Calculated properties

Crystal	Space group	Functional	ω_max [cm⁻¹]	Arithmetic mean of the phonon frequencies [cm⁻¹]	ΘD from the first moment of the phonon DOS [K]	Largest phonon band gap [cm⁻¹]	Zero-point energy (ZPE) [meV/atom]	Gravimetric heat capacity at constant volume (298 K) [kJ/(kg K)]
SmCrTeO6	P-31c	r2SCAN+U	741	390	749	68	72.6	0.385